First-principles data

Q: What does r²SCAN+rVV10 give for amorphous 52.7Al2O3·26BaO·21.4HfO2 (remark: a learned potential made the glass; this method failed its lab check; its conductivities tend to be low)?
A: The Allen-Feldman thermal conductivity (100 K) is 0.351 W/(m K), the Allen-Feldman thermal conductivity (150 K) is 0.509 W/(m K), the Allen-Feldman thermal conductivity (200 K) is 0.628 W/(m K), the Allen-Feldman thermal conductivity (250 K) is 0.716 W/(m K), the Allen-Feldman thermal conductivity (400 K) is 0.867 W/(m K) and the Allen-Feldman thermal conductivity (500 K) is 0.917 W/(m K).

Q: What does r²SCAN+rVV10 give for amorphous C57H43 (at.%, mass density 1.752 g cm⁻³) (remark: a learned potential made the glass; this method failed its lab check; its conductivities tend to be low)?
A: The Allen-Feldman thermal conductivity (100 K) is 0.352 W/(m K), the Allen-Feldman thermal conductivity (150 K) is 0.535 W/(m K), the Allen-Feldman thermal conductivity (200 K) is 0.689 W/(m K), the Allen-Feldman thermal conductivity (250 K) is 0.817 W/(m K), the Allen-Feldman thermal conductivity (400 K) is 1.09 W/(m K) and the Allen-Feldman thermal conductivity (500 K) is 1.21 W/(m K).

Q: What does r²SCAN+rVV10 give for amorphous (HfO2)0.901(Y2O3)0.055(La2O3)0.044 (remark: a learned potential made the glass; this method failed its lab check; its conductivities tend to be low)?
A: The Allen-Feldman thermal conductivity (100 K) is 0.416 W/(m K), the Allen-Feldman thermal conductivity (150 K) is 0.571 W/(m K), the Allen-Feldman thermal conductivity (200 K) is 0.688 W/(m K), the Allen-Feldman thermal conductivity (250 K) is 0.773 W/(m K), the Allen-Feldman thermal conductivity (400 K) is 0.909 W/(m K) and the Allen-Feldman thermal conductivity (500 K) is 0.950 W/(m K).

Q: What does r²SCAN+rVV10 give for amorphous Al70Sr30 oxide (remark: a learned potential made the glass; this method failed its lab check; its conductivities tend to be low)?
A: The Allen-Feldman thermal conductivity (600 K) is 1.08 W/(m K).

Q: What does r²SCAN+rVV10 give for amorphous Al85La15 oxide (remark: a learned potential made the glass; this method failed its lab check; its conductivities tend to be low)?
A: The Allen-Feldman thermal conductivity (100 K) is 0.460 W/(m K), the Allen-Feldman thermal conductivity (150 K) is 0.715 W/(m K), the Allen-Feldman thermal conductivity (200 K) is 0.910 W/(m K), the Allen-Feldman thermal conductivity (250 K) is 1.05 W/(m K), the Allen-Feldman thermal conductivity (400 K) is 1.29 W/(m K) and the Allen-Feldman thermal conductivity (500 K) is 1.37 W/(m K).

Q: What does r²SCAN+rVV10 give for amorphous 73.5TiO2·16.9Ta2O5·3.6Nb2O5·6BaO (remark: a learned potential made the glass; this method failed its lab check; its conductivities tend to be low)?
A: The Allen-Feldman thermal conductivity (600 K) is 1.02 W/(m K).

Q: What does r²SCAN+rVV10 give for amorphous Sb33Te31Se36 (remark: a learned potential made the glass; this method failed its lab check; its conductivities tend to be low)?
A: The Allen-Feldman thermal conductivity (600 K) is 0.172 W/(m K).

Task: estimate the r²SCAN+rVV10 result for amorphous Si0.65Ca0.24Al0.11O0.906N0.532 (remark: a learned potential made the glass; this method failed its lab check; its conductivities tend to be low).
Answer: Allen-Feldman thermal conductivity (100 K) 0.451 W/(m K), Allen-Feldman thermal conductivity (150 K) 0.662 W/(m K), Allen-Feldman thermal conductivity (200 K) 0.812 W/(m K), Allen-Feldman thermal conductivity (250 K) 0.920 W/(m K), Allen-Feldman thermal conductivity (400 K) 1.11 W/(m K) and Allen-Feldman thermal conductivity (500 K) 1.17 W/(m K)